First-principles data

* monoclinic NbW$_2$S$_3$Te$_3$ (space group No. 8), 2D sheet, 1L nanosheet: rVV10 cleavage energy E$_{cl}$ 0.43 J/m^2
* monoclinic Sb$_4$S$_3$Te$_3$ (space group No. 10), 2D sheet, 1L nanosheet: rVV10 cleavage energy E$_{cl}$ 0.42 J/m^2
* monoclinic zinc molybdate (space group No. 15), 2D sheet, 1L nanosheet: r2SCAN+rVV10 cleavage energy E$_{cl}$ 0.42 J/m^2
* rhombohedral GeSb$_2$Se$_4$ (space group No. 160), 2D sheet, 1L nanosheet: LDA cleavage energy E$_{cl}$ 0.35 J/m^2
* rhombohedral HfZr$_3$S$_8$ (space group No. 166), 2D sheet, number of layers: 3: LDA cleavage energy E$_{cl}$ 0.28 J/m^2
* monoclinic N$_2$SI$_2$ (space group No. 14), 2D sheet, number of layers: 2: rev-vdW-DF2 cleavage energy E$_{cl}$ 0.21 J/m^2
* orthorhombic indium(III) sulfide (space group No. 36), 2D sheet, 1L nanosheet: rVV10 cleavage energy E$_{cl}$ 0.36 J/m^2
* monoclinic TlCdFBr$_2$ (space group No. 11), 2D sheet, number of layers: 2: LDA cleavage energy E$_{cl}$ 0.23 J/m^2
* ordered MoS0.5Se0.5Te (space group Cm), sheet, 2L: HSE06+D3 cleavage energy E$_{cl}$ 0.36 J/m^2
* GaAl2Te3 (space group C2/m), sheet, 1 layer: PBEsol+D3(BJ) cleavage energy E$_{cl}$ 0.49 J/m^2
* rhombohedral PbAt$_2$ (space group No. 166), 2D sheet, number of layers: 2: r2SCAN+rVV10+SOC cleavage energy E$_{cl}$ 0.24 J/m^2
* rhombohedral CdSnSeTe (space group No. 160), 2D sheet, number of layers: 3: r2SCAN+D3(BJ) cleavage energy E$_{cl}$ 0.33 J/m^2
* monoclinic NbTi$_2$Sn$_2$S$_{10}$ (space group No. 12), 2D sheet, number of layers: 2: rVV10 cleavage energy E$_{cl}$ 0.40 J/m^2
* orthorhombic HRhS$_2$ (space group No. 31), 2D sheet, number of layers: 3: HSE06+D3 cleavage energy E$_{cl}$ 0.31 J/m^2
* Ge2Sb2Se5 (space group P-3m1), sheet, 2 layers: r2SCAN+rVV10 cleavage energy E$_{cl}$ 0.31 J/m^2
* 1T-tantalum carbosulfide, 2D sheet, number of layers: 3: r2SCAN+rVV10 cleavage energy E$_{cl}$ 0.38 J/m^2
* monoclinic Sn$_3$S$_4$Se$_2$ (space group No. 12), 2D sheet, number of layers: 2: r2SCAN+D3(BJ) cleavage energy E$_{cl}$ 0.29 J/m^2
* monoclinic gold monoiodide (space group No. 12), 2D sheet, number of layers: 4: rVV10 cleavage energy E$_{cl}$ 0.28 J/m^2
* monoclinic HfZrTi$_2$Se$_8$ (space group No. 12), 2D sheet, number of layers: 2: rVV10 cleavage energy E$_{cl}$ 0.44 J/m^2
* ordered ReS0.5Se0.5Te (space group P-1), sheet, 3L: MACE-MPA-0+D3(BJ) (machine-learned potential) cleavage energy E$_{cl}$ 0.67 J/m^2